Simulation summary

compound	space group	functional	interband ε2 at 0.5 eV	interband ε2 at 0.75 eV	interband ε2 at 1 eV	interband ε2 at 1.25 eV	interband ε2 at 1.5 eV	interband ε2 at 2 eV
Ca4PdAu3 intermetallic	I4/mmm, tetragonal	r²SCAN	16	4.7	5.5	10	13	7.6
Y4SiAs2S	P2/m, monoclinic	r²SCAN	17	18	14	12	10	9.2